First-principles data

Task: estimate the SevenNet-l3i5 (machine-learned potential) result for rock-salt HfN [Fm-3m] (+2% uniaxial strain along [001]) (remark: without LO-TO splitting).
Answer: highest phonon wavenumber at q = 0 (without LO–TO splitting) 444 cm-1